Calculated properties

With r2SCAN, we obtain for the Y-Ni-Ga compound Y3Ni4Ga2 in C2/m, #12 a C44 of 60.9 GPa, a C55 of 27.7 GPa, a C66 of 29.5 GPa, a C15 of -8.8 GPa, a C25 of 2.9 GPa and a C35 of 10.8 GPa.

With r2SCAN+rVV10, we obtain for C10H12AgF3N2O2 in P-1, #2 a C11 of 30.0 GPa, a C12 of 17.6 GPa, a C13 of 15.0 GPa, a C22 of 24.8 GPa, a C23 of 19.1 GPa and a C33 of 32.1 GPa.

Calculations on ScTa5C5 in C2/m with r2SCAN yield a C11 of 542 GPa, a C12 of 138 GPa, a C13 of 175 GPa, a C22 of 555 GPa, a C23 of 124 GPa and a C33 of 538 GPa.

Calculations on the rubidium protactinium fluoride Rb2PaF7 in C2/c, #15 with r2SCAN yield a C11 of 57.5 GPa, a C12 of 25.1 GPa, a C13 of 32.3 GPa, a C22 of 63.0 GPa, a C23 of 23.3 GPa and a C33 of 71.3 GPa.

With r2SCAN+rVV10, we obtain for Ba2GeSe2S2 in P21/m a C11 of 50.5 GPa, a C12 of 12.5 GPa, a C13 of 28.0 GPa, a C22 of 64.3 GPa, a C23 of 18.8 GPa and a C33 of 68.0 GPa.

With r2SCAN, we obtain for the yttrium cobalt aluminum silicide Y2CoAl4Si2 in I4/mmm, #139 a C11 of 215 GPa, a C12 of 51.3 GPa, a C13 of 41.0 GPa, a C33 of 221 GPa, a C44 of 66.9 GPa and a C66 of 78.2 GPa.

With r2SCAN+U, we obtain for the scandium uranium oxide ScU3O10 in P-1, #2 a C44 of 73.3 GPa, a C55 of 84.4 GPa, a C66 of 102 GPa, a C14 of -23.3 GPa, a C15 of -10.8 GPa and a C16 of 4.7 GPa.

With r2SCAN, we obtain for the Nd-Mg-Sn compound NdMgSn in I4/mmm, #139 a C11 of 108 GPa, a C12 of 51.4 GPa, a C13 of 20.1 GPa, a C33 of 121 GPa, a C44 of 31.0 GPa and a C66 of 68.8 GPa.